PBE+D3(BJ) predicts that a sheet of Br1 C2 I1 La2 [Cm, No. 8] (1L) has a cleavage energy of 0.25 J/m2.
PBE+D3(BJ) predicts that a sheet of Cl6 Pb1 Ti1 [R3, No. 146] (1L) has a cleavage energy of 0.19 J/m2.